{"formula": "ZnMoTeO6", "sg": "P21212", "xc": "r²SCAN+rVV10", "shear modulus [GPa]": 34.0, "Young's modulus [GPa]": 87.9, "Poisson ratio": 0.29, "density [g/cm³]": 5.51, "hydrostatic bulk modulus [GPa]": 63.8, "universal anisotropy index": 1.3, "measured": "density = 5.3 g/cm³ (orthorhombic, directly measured, not from cell)"}
{"formula": "Sr2CrSbO6", "sg": "Fm-3m", "xc": "r²SCAN+U", "net magnetic moment [μB/atom]": 0.00}
{"formula": "Na3Mn2SbO6", "sg": "C2/m", "xc": "r²SCAN+U", "shear modulus [GPa]": 58.8, "Young's modulus [GPa]": 148, "Poisson ratio": 0.26, "density [g/cm³]": 4.69, "hydrostatic bulk modulus [GPa]": 99.2, "universal anisotropy index": 0.36}
{"formula": "YCo2P2", "sg": "P4/nmm", "xc": "DFT-r2SCAN", "net magnetic moment [μB/atom]": 0.13}
{"formula": "KGeO6I", "sg": "P312", "xc": "SevenNet-0 (machine-learned potential)", "lowest optical phonon at the zone centre (negative if imaginary) [cm⁻¹]": 97.39}
{"formula": "Ca2OClF", "sg": "I-4m2", "xc": "DFT-r2SCAN", "net magnetic moment [μB/atom]": 0.00}
{"formula": "NiPSe", "sg": "P2_1/c", "xc": "DFT-r2SCAN", "volume [Å³/atom]": 15.9}
{"formula": "ordered Li2S0.5Se0.5", "sg": "R-3m", "xc": "DFT (LDA)", "remark": "doubtful: it includes the strain energy of another functional's geometry", "formation energy [eV/atom]": -1.38}
{"formula": "ScHfFeIr", "sg": "F-43m", "xc": "DFT-r2SCAN", "nearest neighbours (Hf–Fe) [Å]": 2.76, "nearest neighbours (Sc–Fe) [Å]": 2.76, "nearest neighbours (Sc–Ir) [Å]": 2.76}
{"formula": "Sc4BiSbN", "sg": "Cmcm", "xc": "DFT-r2SCAN", "states at the Fermi level per eV per atom of its element (Sc 3d)": 1.04, "states at the Fermi level per eV per atom of its element (Bi 6s)": 0.008, "states at the Fermi level per eV per atom of its element (Bi 6p)": 0.10, "states at the Fermi level per eV per atom of its element (Sb 5s)": 0.007, "states at the Fermi level per eV per atom of its element (Sb 5p)": 0.10, "states at the Fermi level per eV per atom of its element (N 2p)": 0.064}
{"formula": "Sc2CrIr5B2", "sg": "P4/mbm", "xc": "DFT-r2SCAN", "states at Fermi level with spin-orbit coupling [per eV per atom]": 0.20, "cohesive energy with spin-orbit coupling [eV/atom]": 6.36}
{"formula": "Zn6S2Se3Te", "sg": "Pm", "xc": "DFT-r2SCAN", "formation energy [eV/atom]": -0.82}
{"formula": "Cs2U2O7 (caesium diuranate)", "sg": "C2/m", "xc": "DFT-r2SCAN", "field gradient Vzz (Cs) [×10²¹ V/m²]": 2.54, "field gradient's asymmetry (Cs)": 0.39, "quadrupole coupling size (Cs) [MHz]": 0.211, "highest NQR line (Cs) [MHz]": 0.044, "field gradient Vzz (U) [×10²¹ V/m²]": 58.8, "field gradient's asymmetry (U)": 0.26}
{"formula": "ZrSe3 (zirconium triselenide)", "sg": "Cmcm", "case": "conduction electrons", "xc": "r²SCAN + spin-orbit coupling", "remark": "The undoped crystal's own electrons and holes change the coefficient by 10 μV/K or more up to 10¹⁸ per cm³ at 600 K and up to 10¹⁹ at 900 K, and the second set's often at heavier doping and lower temperature too. Those values hang on the gap, and on giving electrons and holes the same relaxation time. r2SCAN usually makes a gap too narrow", "highest power factor over relaxation time (with a coefficient of at least 100 microvolt per K, 600 K) [×10¹⁰ W/(m K² s)]": 53}
{"formula": "Tl2Pt2O7", "sg": "Fd-3m", "xc": "DFT-r2SCAN", "bulk over shear modulus": 2.13, "longitudinal sound speed [km/s]": 5.31, "transverse sound speed [km/s]": 2.86, "mean sound speed [km/s]": 3.19, "Debye temperature [K]": 415, "minimum lattice thermal conductivity [W/(m K)]": 1.2}
{"formula": "C10H10Cl6CoN2", "sg": "P-1", "xc": "r²SCAN+rVV10", "magnetisation [T]": 0.090}
{"formula": "SnZnS2", "case": "sheet, two layers, parallel, S over a hollow", "xc": "r²SCAN+rVV10", "density of states within about 0.2 eV of the Fermi level [states/eV per atom]": 0.225, "binding energy of the two layers [J/m²]": 0.336}
{"formula": "YMg7", "sg": "P-6m2", "xc": "DFT-r2SCAN", "plasma frequency [eV]": 4.51, "rms Fermi velocity [×10⁵ m/s]": 5.94, "resistivity times mean free path [×10⁻¹⁶ Ω m²]": 15.0, "lowest plasma frequency [eV]": 4.26, "highest plasma frequency [eV]": 4.63, "resistivity times mean free path along best axis [×10⁻¹⁶ Ω m²]": 14.4}
{"formula": "Mg6ZnCoO8", "sg": "P4/mmm", "xc": "r²SCAN+U", "bulk modulus [GPa]": 173}
{"formula": "AgInS2", "sg": "Pna21", "case": "at 300 K", "xc": "DFT-r2SCAN", "frequency below which heat is carried (50%) [cm-1]": 23, "frequency below which heat is carried (90%) [cm-1]": 85}
{"formula": "Tl2InPaTe4", "sg": "P2/m", "xc": "r²SCAN+rVV10", "net magnetic moment [μB/atom]": 0.00}
{"formula": "Ba2Pa(SH)S4", "sg": "Cmc2_1", "xc": "r²SCAN+rVV10 shifted to the HSE06 gap", "computed onset above band gap [eV]": 0.24, "onset of direct absorption at 10 per μm [eV]": 2.99, "direct absorption at 589 nm [per μm]": 0.00, "efficiency of an ideal solar cell 0.5 μm thick by direct absorption [%]": 9.5}
{"formula": "Li2HfF6 (lithium hexafluorohafnate)", "sg": "P-31m", "case": "lithium vacancy, under the most favorable growth conditions for the defect", "xc": "r²SCAN with HSE06 band edges", "formation energy with Fermi level in mid gap [eV]": -0.87}
{"formula": "K3TlFe2Cl9", "sg": "Cm", "xc": "r²SCAN+U+rVV10", "effective density of valence states at 300 K [per cm³]": 5.5e+20, "distance to the next valence band of its spin [eV]": 0.48, "distance to the valence top of the other spin [eV]": 0.23}
{"formula": "M-YTaO4", "sg": "C2/c", "case": "interstitial Ta", "xc": "DD-RSH-CAM", "remark": "further charges may be stable", "transition level above valence band (+5/+4) [eV]": 3.73, "transition level below conduction band (+5/+4) [eV]": 3.25, "transition level above valence band (+4/+3) [eV]": 3.78, "transition level below conduction band (+4/+3) [eV]": 3.20, "transition level above valence band (+3/+1) [eV]": 4.43, "transition level below conduction band (+3/+1) [eV]": 2.55}
{"formula": "BaMgBiSb", "sg": "I4/mmm", "xc": "r²SCAN+rVV10", "quadrupole coupling size (Mg) [MHz]": 0.566, "highest NQR line (Mg) [MHz]": 0.170, "field gradient Vzz (Bi) [×10²¹ V/m²]": -121, "quadrupole coupling size (Bi) [MHz]": 1234, "highest NQR line (Bi) [MHz]": 204}
{"formula": "CoZnSb", "sg": "F-43m", "xc": "DFT-r2SCAN", "density of states within about 0.4 eV of the Fermi level [states/eV per atom]": 0.724}
{"formula": "SrCu2SiTe4", "sg": "I222", "xc": "DFT-r2SCAN", "lowest optical phonon at the zone centre (negative if imaginary) [cm⁻¹]": -46.79}
{"formula": "ScSeI", "sg": "Pmmn", "xc": "DFT-HSE06", "computed band gap [eV]": 2.27}
{"formula": "RuBe4Si", "sg": "F-43m", "xc": "DFT-r2SCAN", "density [g/cm³]": 5.11, "energy above competing phases [meV/atom]": -66, "cohesive energy [eV/atom]": 4.75}
{"formula": "MgV2Rh3Sb3", "sg": "Cc", "xc": "DFT-r2SCAN", "energy above hull [meV/atom]": 0.0, "cohesive energy [eV/atom]": 4.45, "density [g/cm³]": 7.93, "formation energy with spin-orbit coupling [eV/atom]": -0.556}
{"formula": "NaNbO(P2O7)", "sg": "P2_1/c", "xc": "DFT-r2SCAN", "net magnetic moment [μB/atom]": 0.00}